compound  symmetry  functional  result
Ti2PbCaO6  P4/mmm, No. 123  PET-MAD-S 1.6 (machine-learned potential)  volume of the conventional unit cell (10 atoms) 117.8 Å³
Cd3Zn2SSe4  Imm2, No. 44  PBEsol  volume of the conventional unit cell (20 atoms) 500.0 Å³